First-principles data

Calculations on tetragonal Pd7 Rh1 Se8 (space group P-4) with DFT (r2SCAN) yield a magnetic moment per formula unit of 0.00 μB.
Calculations on orthorhombic F4 Hg2 Pd1 (space group Immm) with rev-vdW-DF2 yield a magnetic moment per formula unit of 0.00 μB.
With DFT (r2SCAN), we obtain for orthorhombic Ca1 O4 Sc2 (space group Cmcm) a magnetic moment per formula unit of 0.00 μB.
Calculations on orthorhombic Ge1 K2 Li2 Se4 (space group C222) with DFT (r2SCAN) yield a magnetic moment per formula unit of 0.00 μB.